DFT results

FePt4Ni3 in P4mm / PET-OMat-S (machine-learned potential) / cell volume (Z = 1) 106.6 Å³
trigonal Te in P3121, No. 152 / vdW-DF2 / volume of the unit cell 124.1 Å³ / number of atoms in the cell 3
Sc2GeO2 in I4/mmm / PBEsol / unit-cell volume 155.1 Å³ / number of formula units Z 2
Zn3AlSb3 in P-6m2 / r2SCAN+rVV10 / cell volume (7 atoms) 172.6 Å³ / volume per atom 24.66 Å³
Si / MACE-MPA-0 (machine-learned potential) / conventional cell volume 163.4 Å³ / number of atoms in the cell 8
ZnO in F-43m / rigid-ion Morse (force field) / cell volume V 93.25 Å³ / number of formula units Z 4
WHfTe3S in Cm / BEEF-vdW / cell volume V (Z = 2) 327.0 Å³
TiTaW2 in P4/mmm / PET-OMAD-S (machine-learned potential) / unit-cell volume 64.22 Å³ / number of formula units Z 1 / volume per atom 16.05 Å³
Sn2Te3 (tin telluride) in R-3m, No. 166 / rev-vdW-DF2 / unit cell volume (hexagonal axes, Z = 3) 475.1 Å³ / volume per atom 31.67 Å³
Ga6PAs5 in P3m1 / MACE-MPA-0+D3(BJ) (machine-learned potential) / volume of the conventional unit cell (Z = 1) 270.0 Å³
HfGe in Fm-3m / PBE / unit-cell volume 160.9 Å³ / number of atoms in the cell 8
GaAl4AsSb4 in Cm, No. 8 / r2SCAN / volume of the conventional unit cell 559.5 Å³ / number of formula units Z 2 / volume per atom 27.98 Å³
CsHgSb (cesium mercury antimonide) in R3m, No. 160 / PET-OMat-S (machine-learned potential) / volume of the conventional unit cell (hexagonal axes) 403.3 Å³ / number of formula units Z 3
double perovskite Sr2CaReO6 / r2SCAN / conventional cell volume (20 atoms) 275.2 Å³
intermetallic PtAuZn in I4mm, No. 107 / HSE06 / conventional cell volume 92.70 Å³ / number of formula units Z 2
Sr2TeH2 in I4/mmm / PET-MAD-S 1.6 (machine-learned potential) / conventional cell volume (Z = 2) 224.9 Å³
intermetallic RhPt5 in C2/m, No. 12 / r2SCAN+SOC / unit cell volume (12 atoms) 180.5 Å³
intermetallic NiAgCuAl in F-43m, No. 216 / SevenNet-0 (machine-learned potential) / unit cell volume 217.2 Å³ / number of formula units Z 4 / volume per atom 13.58 Å³
Ti2GaC MAX phase / r2SCAN / volume of the conventional unit cell 109.4 Å³ / number of formula units Z 2
V2WGe6 (vanadium tungsten germanide) in C222, No. 21 / PBE / unit-cell volume (18 atoms) 270.9 Å³
intermetallic AgNiIn2Bi2 in F222, No. 22 / HSE06 / conventional cell volume (Z = 4) 543.3 Å³
CuBi3 in R-3m / r2SCAN+rVV10 / cell volume V (hexagonal axes) 324.1 Å³ / number of formula units Z 3
KBa4B3N6 in Im-3m, No. 229 / r2SCAN / unit-cell volume 521.6 Å³ / number of atoms in the cell 28
Ge5Sn3 in R3m, No. 160 / r2SCAN / cell volume (hexagonal axes) 656.6 Å³ / number of formula units Z 3 / volume per atom 27.36 Å³
SnTaSe2 (tin tantalum selenide) in P-6m2, No. 187 / PBE / volume of the conventional unit cell (4 atoms) 96.20 Å³
In2Al5As4Sb3 in R3m / PBEsol / cell volume V (hexagonal axes, Z = 3) 1131 Å³
Li2EuSiS4 in I-42m, No. 121 / r2SCAN / unit cell volume 320.3 Å³ / number of formula units Z 2
Ga2AlAs3 (gallium aluminum arsenide) in P3m1, No. 156 / PET-OMat-S (machine-learned potential) / conventional cell volume 142.3 Å³ / number of atoms in the cell 6
Y4Sb2S3 in P-6m2, No. 187 / SevenNet-l3i5 (machine-learned potential) / unit cell volume 251.2 Å³ / number of atoms in the cell 9
LaYPd2Ga2 in P-3m1 / r2SCAN+rVV10 / unit cell volume 126.4 Å³ / number of formula units Z 1
KCdSb (potassium cadmium antimonide) in P4/nmm, No. 129 / r2SCAN+rVV10 / unit-cell volume 188.3 Å³ / number of atoms in the cell 6
In3AlSb4 in Pm / r2SCAN / volume of the conventional unit cell 269.2 Å³ / number of atoms in the cell 8 / volume per atom 33.65 Å³